DFT results

Formula & Space group & Theory & Result \\
\hline
Hf$_2$TiSnO$_8$ & No. 3 & DFT-r2SCAN & conventional cell volume 139.3 Å³; number of atoms in the cell 12 \\
Y3NbO7 & P-1 & DFT-r2SCAN & cell volume 291.7 Å³; number of atoms in the cell 22 \\
HfTi$_3$Si$_2$Ge$_2$ & No. 6 & DFT-PBE & cell volume (8 atoms) 129.4 Å³ \\
NpAsS & P4/nmm & DFT-PBEsol & volume of the unit cell 114.4 Å³; number of atoms in the cell 6; volume per atom 19.06 Å³ \\